At the r2SCAN level, Hf3O3N2 [No. 8] shows a RI for light linearly polarised in the direction θ = 55° (from z), φ = 0° (from x) of 2.200, a RI for light linearly polarised in the direction θ = 35° (from z), φ = 180° (from x) of 2.261 and a n (E ∥ b) of 2.262.

At the r²SCAN+rVV10 level, Sr2ZnP2 [No. 72] (at a temperature of 600 K) shows a frequency below which phonons contribute 50% of κL in 100 nm grains of 52 cm-1 and a frequency below which phonons contribute 90% of κL in 100 nm grains of 144 cm-1.

At the r²SCAN+rVV10 level, Sr3ZnAs3 [No. 64] shows a shortest Zn–As bond length of 2.51 Å, a shortest Sr–Zn bond length of 3.06 Å and a shortest Sr–As bond length of 3.14 Å.

At the r2SCAN level, K2CrH5 [No. 123] shows an E_hull of 0.0 meV atom⁻¹, a cohesive energy per atom of 2.37 eV/atom and a density ρ of 1.76 g/cm³.

According to r²SCAN+rVV10, Tl3In3USe8 [R-3m] has an E_hull of 48 meV atom⁻¹, a cohesive energy per atom of 3.63 eV/atom, a density ρ of 7.09 g/cm³ and a SOC-corrected formation energy of -0.759 eV/atom.

According to r²SCAN+rVV10 with HSE06 band edges, P63/mmc Mo2GaC(0001) on Pnma MoO3(100) (remark: this method failed a lab check: a barrier's change between two metals on one substrate) has an n-SBH of 0.26 eV and a p-SBH of 2.95 eV.

At the r²SCAN + spin-orbit coupling level, AgCuCdSiSe4 [No. 82] (remark: The undoped crystal's own electrons and holes change the coefficient by 10 μV/K or more up to 10¹⁸ per cm³ at 600 K and up to 10¹⁹ at 900 K, and the second set's often at heavier doping and lower temperature too. Those values, of which some even have their sign reversed, hang on the gap, and on giving electrons and holes the same relaxation time. r2SCAN usually makes a gap too narrow. HSE06 gives these bands a gap of 1.32 eV) shows an undoped electrical conductivity over relaxation time at 600 K of 0.011 ×10¹⁸ per Ω m s and an undoped electrical conductivity over relaxation time at 900 K of 0.17 ×10¹⁸ per Ω m s.

According to r²SCAN with HSE06 band edges, CoSi2 deposited on BeTe(001) (remark: this method failed a lab check: a barrier's change between two contacts on one III–V crystal; this method failed a lab check: a barrier's change between two nitrides or other such compounds on Si or Ge) has an n-SBH of 2.16 eV and a p-SBH of 0.24 eV.

At the HSE06 level, Sr6Ca2Co3Fe5O24 [No. 3] shows a calculated single-spin-channel band gap of 1.84 eV.

At the r2SCAN level, YHf4Ru5 [No. 123] shows a reflectance at 450 nm of 43 %, a reflectance at 550 nm of 50 %, a reflectance at 633 nm of 55 % and a reflectance at 650 nm of 55 %.

According to HSE06, monoclinic scandium oxyfluoride [No. 14] has an optical dielectric constant of 3.26, an index of refraction (n) of 1.81, a refractive index anisotropy (Δn) of 0.155, a reflectivity below the band gap of 0.083 and an optical polarizability of 3.52 Å³ per formula unit.

At the r²SCAN+rVV10 level, I-42d SiO2(001) on Fm-3m KCl(100) shows a minimum distance across the interface d_min of 2.08 Å.

At the r2SCAN level, SrPt2B [P6222] shows a Pt 5d PDOS per atom integrated over occupied states of 9.1, an EF-referenced center of mass of the occupied Pt 5d partial DOS of -3.31 eV, a B 2p PDOS per atom integrated over occupied states of 2.6 and an EF-referenced center of mass of the occupied B 2p partial DOS of -3.95 eV.

According to r2SCAN, Mg2Ag7Sn2Bi [No. 65] has a N(EF) including spin-orbit coupling of 0.34 per eV per atom.

According to HSE06, a P-on-Al antisite defect (P_Al) in ordered AlAs0.5P0.5 [No. 115] has a charge-state transition level (2+/+) referenced to the VBM of 1.05 eV, a charge-state transition level (2+/+) under the CBM of 0.87 eV, a charge-state transition level (+/0) referenced to the VBM of 1.42 eV and a charge-state transition level (+/0) under the CBM of 0.50 eV.

At the r2SCAN level, La2Ni3Ga5 [No. 72] shows a net magnetization of 0.03 μB/atom.

According to r²SCAN+rVV10, Cs4VTe4 [P42/nmc] has an unsigned quadrupole coupling constant (QCC) of V of 6.97 MHz, a highest NQR transition frequency for V of 1.49 MHz, a tellurium electric field gradient (Vzz) of 9.73 ×10²¹ V/m² and an electric field gradient asymmetry η at the tellurium nucleus of 0.61.

According to HSE06, Se substituting for Ga (site 1 of 2) in hexagonal Ga2S3 [P61] (1 in 12) has a calculated largest energy gap near the Fermi level of 1.379 eV, a calculated energy gap between occupied and unoccupied states of 0.763 eV, a net μ_spin per cell of 1 Bohr magnetons and a maximum site-projected spin moment of 0.249 Bohr magnetons. In experiments on undoped Ga2S3 (α), the optical gap is 3.42 eV (77 K).

According to r2SCAN, a neutral vacant As site (Va_As) in NiAs-type titanium arsenide (at the As-rich extreme) has a formation energy of 4.06 eV.

At the PBEsol level, Sc3AsS2 [Immm] shows a density of states within about 0.4 eV of the Fermi energy of 0.437 states/eV per atom.

According to r2SCAN, Ni3RhPt12 [No. 123] has a shortest Ni–Pt bond length of 2.72 Å, a shortest Pt–Pt bond length of 2.72 Å and a shortest Rh–Pt bond length of 2.73 Å.

At the rev-vdW-DF2 level, a neutral vacant As site (Va_As) (site 2 of 2) in ordered AlAs0.5Sb0.5 [No. 156] (cell size N_atoms = 32) (remark: doubtful: the moment doesn't fit the electron count, so bands are partly filled on this k-mesh) shows a net μ_spin per cell of 0.799 Bohr magnetons and a maximum site-projected spin moment of 0.042 Bohr magnetons.

At the HSE06 level, PdPtSe4 [P2/m] shows a calculated monolayer band gap of 1.17 eV.

According to r²SCAN+rVV10, I-4 Zr3Te(110) on F-43m BeS(110) has a minimum distance across the interface d_min of 2.42 Å and an interface dipole potential of -0.397 eV.